Calculated properties

Compound; Space group; System; Functional; Remark; Result
MgHg2S3; Imm2; H_i; HSE06; -; "transition level above valence band (+1/0) 1.53 eV; transition level below conduction band (+1/0) 0.01 eV"
Y2Mo3O12; Pba2; H_i; r²SCAN with HSE06 band edges; -; "transition level above valence band (+1/0) 4.15 eV; transition level below conduction band (+1/0) 0.89 eV; transition level above valence band (0/-1) 4.43 eV; transition level below conduction band (0/-1) 0.60 eV"
PtS; P42/mmc; interstitial H; HSE06; -; "transition level above valence band (+1/0) 1.63 eV; transition level below conduction band (+1/0) 0.02 eV"
Zn3BeTe4; P-43m; Al_Zn; DD-RSH-CAM; -; "transition level above valence band (+1/-1) 2.50 eV; transition level below conduction band (+1/-1) 0.65 eV"
scheelite-type BaMoO4; I4_1/a; vanadium-on-Mo substitution; HSE06; -; "transition level above valence band (+2/+1) 0.95 eV; transition level below conduction band (+2/+1) 4.63 eV; transition level above valence band (+1/-1) 1.83 eV; transition level below conduction band (+1/-1) 3.75 eV"
wurtzite BeO; -; B_Be; PBE0; -; "transition level above valence band (+1/-1) 7.81 eV; transition level above valence band (-1/-3) 8.79 eV"
orthorhombic AgInS2; -; Ag_i; HSE06; -; "transition level above valence band (+1/0) 1.58 eV; transition level below conduction band (+1/0) 0.02 eV"
zinc-blende InP; F-43m; S on P's site next to Si on In's site; HSE06; -; "transition level above valence band (+2/+1) 1.33 eV; transition level below conduction band (+2/+1) 0.02 eV"
CuInSiS4; I-4; V_In; HSE06; further charges may be stable; "transition level above valence band (+1/-1) 0.85 eV; transition level below conduction band (+1/-1) 1.87 eV; transition level above valence band (-1/-2) 1.44 eV; transition level below conduction band (-1/-2) 1.28 eV; transition level above valence band (-2/-3) 1.54 eV; transition level below conduction band (-2/-3) 1.18 eV"
HgCd2S3; Cc; S_Hg; DD-RSH-CAM; further charges may be stable; "transition level above valence band (+2/+1) 0.34 eV; transition level below conduction band (+2/+1) 1.59 eV; transition level above valence band (+1/0) 1.08 eV; transition level below conduction band (+1/0) 0.85 eV"
cubic spinel ZnIn2S4; -; Sn_In; DD-RSH-CAM; further charges may be stable; "transition level above valence band (+1/0) 2.40 eV; transition level below conduction band (+1/0) 0.37 eV; transition level above valence band (0/-1) 2.48 eV; transition level below conduction band (0/-1) 0.29 eV"
Tl2Pb(SeO4)2; R-3m; O vacancy; HSE06; "further charges may be stable; The perfect crystal gains by a distortion that a defect or a carrier set off in another calculation, so it is probably unstable at 0 K, and these numbers are for the undistorted form"; "transition level above valence band (+2/0) 0.95 eV; transition level below conduction band (+2/0) 3.91 eV"